According to r²SCAN, Cd4Zn2S5Se (P1) has a unit-cell volume of 285.5 Å³ and a number of atoms in the cell of 12. According to r²SCAN, Nb8Os (I4/mmm) has a unit-cell volume of 313.7 Å³ and a number of atoms in the cell of 18.